Calculated properties

Pt3Bi2S2 in I213 by r2SCAN+SOC (remark: The undoped crystal's own electrons and holes change the coefficient by 10 μV/K or more up to 10²¹ per cm³ at 300 K, up to 10²¹ at 600 K and up to 10²¹ at 900 K, and the second set's often at heavier doping and lower temperature too. Those values, of which some even have their sign reversed, hang on the overlap, and on giving electrons and holes the same relaxation time. r2SCAN can close a real gap) => undoped conductivity over relaxation time (300 K) 130 ×10¹⁸ per Ω m s, undoped conductivity over relaxation time (600 K) 130 ×10¹⁸ per Ω m s, undoped conductivity over relaxation time (900 K) 130 ×10¹⁸ per Ω m s
BaAu2SiSe3S in P1 by r2SCAN+SOC (remark: The undoped crystal's own electrons and holes change the coefficient by 10 μV/K or more up to 10¹⁸ per cm³ at 900 K, and the second set's often at heavier doping and lower temperature too. Those values hang on the gap, and on giving electrons and holes the same relaxation time. r2SCAN usually makes a gap too narrow. HSE06 gives these bands a gap of 1.41 eV) => undoped conductivity over relaxation time (600 K) 0.00022 ×10¹⁸ per Ω m s, undoped conductivity over relaxation time (900 K) 0.0093 ×10¹⁸ per Ω m s
C9H9Br2CuN2 in C2/m by HSE06+SOC (remark: The electrons are so heavy that they may hop rather than move in bands, which the calculation assumes) => undoped conductivity over relaxation time (600 K) 5.3e-05 ×10¹⁸ per Ω m s, undoped conductivity over relaxation time (900 K) 0.0033 ×10¹⁸ per Ω m s
RbCuPdSe5 in P2_1/m by r2SCAN+SOC (remark: The undoped crystal's own electrons and holes change the coefficient by 10 μV/K or more up to 10¹⁸ per cm³ at 900 K, and the second set's often at heavier doping and lower temperature too. Those values hang on the gap, and on giving electrons and holes the same relaxation time. r2SCAN usually makes a gap too narrow. HSE06 gives these bands a gap of 1.75 eV) => undoped conductivity over relaxation time (600 K) 0.00018 ×10¹⁸ per Ω m s, undoped conductivity over relaxation time (900 K) 0.010 ×10¹⁸ per Ω m s
Zr6O11 in Pmm2 by r2SCAN+SOC (remark: The undoped crystal's own electrons and holes change the coefficient by 10 μV/K or more up to 10¹⁸ per cm³ at 600 K and up to 10¹⁹ at 900 K, and the second set's often at heavier doping and lower temperature too. Those values hang on the gap, and on giving electrons and holes the same relaxation time. r2SCAN usually makes a gap too narrow. HSE06 gives these bands a gap of 1.15 eV) => undoped conductivity over relaxation time (600 K) 0.010 ×10¹⁸ per Ω m s, undoped conductivity over relaxation time (900 K) 0.13 ×10¹⁸ per Ω m s
Y3In3HfSe8 in R-3m by r2SCAN+SOC (remark: The undoped crystal's own electrons and holes change the coefficient by 10 μV/K or more up to 10¹⁸ per cm³ at 600 K and up to 10¹⁹ at 900 K, and the second set's often at heavier doping and lower temperature too. Those values hang on the gap, and on giving electrons and holes the same relaxation time. r2SCAN usually makes a gap too narrow. HSE06 gives these bands a gap of 0.60 eV) => undoped conductivity over relaxation time (300 K) 0.0029 ×10¹⁸ per Ω m s, undoped conductivity over relaxation time (600 K) 0.18 ×10¹⁸ per Ω m s, undoped conductivity over relaxation time (900 K) 0.85 ×10¹⁸ per Ω m s
Cu2Ga2Te3Se in C2 by r2SCAN+SOC (remark: The undoped crystal's own electrons and holes change the coefficient by 10 μV/K or more up to 10¹⁹ per cm³ at 900 K, and the second set's often at heavier doping and lower temperature too. Those values hang on the gap, and on giving electrons and holes the same relaxation time. r2SCAN usually makes a gap too narrow. HSE06 gives these bands a gap of 1.19 eV) => undoped conductivity over relaxation time (third, 300 K) 1.1e-05 ×10¹⁸ per Ω m s, undoped conductivity over relaxation time (third, 600 K) 0.0088 ×10¹⁸ per Ω m s, undoped conductivity over relaxation time (third, 900 K) 0.11 ×10¹⁸ per Ω m s
Ba3Sr3As4P2 in P-62m by r2SCAN+SOC (remark: The undoped crystal's own electrons and holes change the coefficient by 10 μV/K or more up to 10¹⁸ per cm³ at 600 K and up to 10¹⁹ at 900 K, and the second set's often at heavier doping and lower temperature too. Those values, of which some even have their sign reversed, hang on the gap, and on giving electrons and holes the same relaxation time. r2SCAN usually makes a gap too narrow. HSE06 gives these bands a gap of 0.87 eV) => undoped conductivity over relaxation time (300 K) 3.8e-05 ×10¹⁸ per Ω m s, undoped conductivity over relaxation time (600 K) 0.024 ×10¹⁸ per Ω m s, undoped conductivity over relaxation time (900 K) 0.28 ×10¹⁸ per Ω m s
Sr5Mo2N7 in P-1 by r2SCAN+SOC (remark: The undoped crystal's own electrons and holes change the coefficient by 10 μV/K or more up to 10¹⁸ per cm³ at 900 K, and the second set's often at heavier doping and lower temperature too. Those values hang on the gap, and on giving electrons and holes the same relaxation time. r2SCAN usually makes a gap too narrow. HSE06 gives these bands a gap of 2.09 eV; The holes are so heavy that they may hop rather than move in bands, which the calculation assumes) => undoped conductivity over relaxation time (best conducting, 900 K) 0.0012 ×10¹⁸ per Ω m s, undoped conductivity over relaxation time (second, 900 K) 0.0011 ×10¹⁸ per Ω m s, undoped conductivity over relaxation time (third, 900 K) 0.00061 ×10¹⁸ per Ω m s
Cu2MgSnTe4 in I-42m by r2SCAN+SOC (remark: The undoped crystal's own electrons and holes change the coefficient by 10 μV/K or more up to 10¹⁹ per cm³ at 600 K and up to 10²⁰ at 900 K, and the second set's often at heavier doping and lower temperature too. Those values, of which some even have their sign reversed, hang on the gap, and on giving electrons and holes the same relaxation time. r2SCAN usually makes a gap too narrow. HSE06 gives these bands a gap of 0.75 eV) => undoped conductivity over relaxation time (a, 300 K) 0.010 ×10¹⁸ per Ω m s, undoped conductivity over relaxation time (a, 600 K) 0.37 ×10¹⁸ per Ω m s, undoped conductivity over relaxation time (a, 900 K) 1.6 ×10¹⁸ per Ω m s, undoped conductivity over relaxation time (c, 300 K) 0.0095 ×10¹⁸ per Ω m s, undoped conductivity over relaxation time (c, 600 K) 0.32 ×10¹⁸ per Ω m s, undoped conductivity over relaxation time (c, 900 K) 1.3 ×10¹⁸ per Ω m s
Cu2CdSiSeS3 in Cm by r2SCAN+SOC (remark: The undoped crystal's own electrons and holes change the coefficient by 10 μV/K or more up to 10¹⁸ per cm³ at 900 K, and the second set's often at heavier doping and lower temperature too. Those values hang on the gap, and on giving electrons and holes the same relaxation time. r2SCAN usually makes a gap too narrow. HSE06 gives these bands a gap of 2.08 eV) => undoped conductivity over relaxation time (best conducting, 900 K) 0.0052 ×10¹⁸ per Ω m s, undoped conductivity over relaxation time (second, 900 K) 0.0048 ×10¹⁸ per Ω m s, undoped conductivity over relaxation time (third, 900 K) 0.0042 ×10¹⁸ per Ω m s
CdInSbSe in R3m by r2SCAN+SOC (remark: The undoped crystal's own electrons and holes change the coefficient by 10 μV/K or more up to 10¹⁸ per cm³ at 300 K, up to 10¹⁹ at 600 K and up to 10²⁰ at 900 K, and the second set's often at heavier doping and lower temperature too. Those values, of which some even have their sign reversed, hang on the gap, and on giving electrons and holes the same relaxation time. r2SCAN usually makes a gap too narrow. HSE06 gives these bands a gap of 0.18 eV) => undoped conductivity over relaxation time (300 K) 0.40 ×10¹⁸ per Ω m s, undoped conductivity over relaxation time (600 K) 1.2 ×10¹⁸ per Ω m s, undoped conductivity over relaxation time (900 K) 2.2 ×10¹⁸ per Ω m s
Ag2HgSnTe2Se2 in Fmm2 by r2SCAN+SOC (remark: The undoped crystal's own electrons and holes change the coefficient by 10 μV/K or more up to 10¹⁹ per cm³ at 300 K, up to 10²⁰ at 600 K and up to 10²⁰ at 900 K, and the second set's often at heavier doping and lower temperature too. Those values, of which some even have their sign reversed, hang on the overlap, and on giving electrons and holes the same relaxation time. r2SCAN can close a real gap. HSE06 gives these bands a gap of 0.12 eV) => undoped conductivity over relaxation time (c, 300 K) 0.74 ×10¹⁸ per Ω m s, undoped conductivity over relaxation time (c, 600 K) 2.5 ×10¹⁸ per Ω m s, undoped conductivity over relaxation time (c, 900 K) 4.9 ×10¹⁸ per Ω m s
HfZr2Ni3PdAs4 in Pm by HSE06+SOC => undoped conductivity over relaxation time (best conducting, 300 K) 37 ×10¹⁸ per Ω m s, undoped conductivity over relaxation time (best conducting, 600 K) 41 ×10¹⁸ per Ω m s, undoped conductivity over relaxation time (best conducting, 900 K) 45 ×10¹⁸ per Ω m s, undoped conductivity over relaxation time (second, 300 K) 33 ×10¹⁸ per Ω m s, undoped conductivity over relaxation time (second, 600 K) 35 ×10¹⁸ per Ω m s, undoped conductivity over relaxation time (second, 900 K) 36 ×10¹⁸ per Ω m s
rhombohedral PrZnPO by r2SCAN+SOC => undoped conductivity over relaxation time (900 K) 0.0017 ×10¹⁸ per Ω m s
Al2GeTe in I-42d by HSE06+SOC => undoped conductivity over relaxation time (a, 900 K) 0.0011 ×10¹⁸ per Ω m s, undoped conductivity over relaxation time (c, 900 K) 0.00076 ×10¹⁸ per Ω m s
Ba3Sc2S6 in I4/mmm by HSE06+SOC => undoped conductivity over relaxation time (a, 900 K) 5.4e-05 ×10¹⁸ per Ω m s
Pt5InAs in P4/mmm by HSE06+SOC => undoped conductivity over relaxation time (300 K) 200 ×10¹⁸ per Ω m s, undoped conductivity over relaxation time (600 K) 200 ×10¹⁸ per Ω m s, undoped conductivity over relaxation time (900 K) 200 ×10¹⁸ per Ω m s
Ca2AgScTe4 in P2/m by r2SCAN+SOC (remark: The undoped crystal's own electrons and holes change the coefficient by 10 μV/K or more up to 10¹⁹ per cm³ at 600 K and up to 10²⁰ at 900 K, and the second set's often at heavier doping and lower temperature too. Those values, of which some even have their sign reversed, hang on the gap, and on giving electrons and holes the same relaxation time. r2SCAN usually makes a gap too narrow. HSE06 gives these bands a gap of 0.77 eV) => undoped conductivity over relaxation time (300 K) 0.0040 ×10¹⁸ per Ω m s, undoped conductivity over relaxation time (600 K) 0.24 ×10¹⁸ per Ω m s, undoped conductivity over relaxation time (900 K) 1.2 ×10¹⁸ per Ω m s
YbMgGa4 in P-6m2 by r2SCAN+SOC (remark: The undoped crystal's own electrons and holes change the coefficient by 10 μV/K or more up to 10²¹ per cm³ at 300 K, up to 10²¹ at 600 K and up to 10²¹ at 900 K, and the second set's often at heavier doping and lower temperature too. Those values, of which some even have their sign reversed, hang on the overlap, and on giving electrons and holes the same relaxation time. r2SCAN can close a real gap. HSE06 gives these bands no gap) => undoped conductivity over relaxation time (a, 300 K) 190 ×10¹⁸ per Ω m s, undoped conductivity over relaxation time (a, 600 K) 220 ×10¹⁸ per Ω m s, undoped conductivity over relaxation time (a, 900 K) 270 ×10¹⁸ per Ω m s, undoped conductivity over relaxation time (c, 300 K) 68 ×10¹⁸ per Ω m s, undoped conductivity over relaxation time (c, 600 K) 72 ×10¹⁸ per Ω m s, undoped conductivity over relaxation time (c, 900 K) 76 ×10¹⁸ per Ω m s
K2PdAs2 in Cmcm by HSE06+SOC => undoped conductivity over relaxation time (900 K) 0.0027 ×10¹⁸ per Ω m s
AuCdSb in F-43m by r2SCAN+SOC (remark: The undoped crystal's own electrons and holes change the coefficient by 10 μV/K or more up to 10²¹ per cm³ at 300 K, up to 10²¹ at 600 K and up to 10²¹ at 900 K, and the second set's often at heavier doping and lower temperature too. Those values hang on the overlap, and on giving electrons and holes the same relaxation time. r2SCAN can close a real gap. HSE06 gives these bands no gap) => undoped conductivity over relaxation time (300 K) 400 ×10¹⁸ per Ω m s, undoped conductivity over relaxation time (600 K) 400 ×10¹⁸ per Ω m s, undoped conductivity over relaxation time (900 K) 410 ×10¹⁸ per Ω m s
CaYCuSe2S in Cmcm by HSE06+SOC => undoped conductivity over relaxation time (900 K) 5.4e-05 ×10¹⁸ per Ω m s
CdAlSbS in R3m by r2SCAN+SOC (remark: The undoped crystal's own electrons and holes change the coefficient by 10 μV/K or more up to 10¹⁸ per cm³ at 600 K and up to 10¹⁹ at 900 K, and the second set's often at heavier doping and lower temperature too. Those values hang on the gap, and on giving electrons and holes the same relaxation time. r2SCAN usually makes a gap too narrow. HSE06 gives these bands a gap of 0.83 eV) => undoped conductivity over relaxation time (a, 300 K) 7.2e-05 ×10¹⁸ per Ω m s, undoped conductivity over relaxation time (a, 600 K) 0.023 ×10¹⁸ per Ω m s, undoped conductivity over relaxation time (a, 900 K) 0.20 ×10¹⁸ per Ω m s, undoped conductivity over relaxation time (c, 300 K) 5.4e-05 ×10¹⁸ per Ω m s, undoped conductivity over relaxation time (c, 600 K) 0.018 ×10¹⁸ per Ω m s, undoped conductivity over relaxation time (c, 900 K) 0.17 ×10¹⁸ per Ω m s